compound	space group	method	remark	result
intermetallic Fe4Pd3Ni	I4/mmm, no. 139	r2SCAN	-	unit cell volume (Z = 2) 209.5 Å³; volume per atom 13.09 Å³
SbNbCS	Imm2, no. 44	AM05	-	cell volume (8 atoms) 135.7 Å³
intermetallic SrPtZnAl2	I4mm, no. 107	vdW-DF-C09	-	conventional cell volume 200.9 Å³; number of atoms in the cell 10
Al2TiI2Br6	C2/m, no. 12	r2SCAN+U+rVV10	-	volume of the conventional unit cell (22 atoms) 746.5 Å³
yttrium scandium niobium oxide (YScNb2O8)	P2, no. 3	SevenNet-0+D3(BJ) (machine-learned potential)	-	volume of the unit cell 147.9 Å³; number of atoms in the cell 12; volume per atom 12.32 Å³
ZnGaAl	P4mm	PBEsol	-	volume of the conventional unit cell (Z = 1) 50.74 Å³
Ag3TeO3F3	R3, no. 146	HSE06	doubtful: it relaxed to a cell whose proportions differ from the given one's by over 8%	conventional cell volume (hexagonal axes, Z = 3) 460.8 Å³
magnesium zinc oxide (Mg5ZnO6)	C2/m, no. 12	PBE	-	volume of the unit cell (24 atoms) 232.4 Å³
NiCuIn4	P4/mmm	LDA	-	volume of the conventional unit cell 114.3 Å³; number of atoms in the cell 6
intermetallic Ti2WAl	P4/mmm, no. 123	PET-OMat-S (machine-learned potential)	-	volume of the conventional unit cell (4 atoms) 65.17 Å³
cesium platinum carbide (Cs2PtC2)	P-3m1, no. 164	PET-MAD-S 1.6 (machine-learned potential)	-	cell volume V 144.9 Å³; number of atoms in the cell 5
SnSi5Ge6	Pmm2, no. 25	PBEsol	-	unit cell volume (12 atoms) 269.5 Å³
WTaC2	Imm2	r2SCAN	-	cell volume (8 atoms) 87.45 Å³
Zn4TeS3	R3m, no. 160	HSE06	-	unit-cell volume (hexagonal axes) 529.7 Å³; number of formula units Z 3; volume per atom 22.07 Å³
magnesium titanium hydride (MgTi10H8)	I4/mmm, no. 139	PBE	-	cell volume V 408.9 Å³; number of formula units Z 2
Bi2Mo2O9	P21/c	HSEsol	-	cell volume (104 atoms) 1501 Å³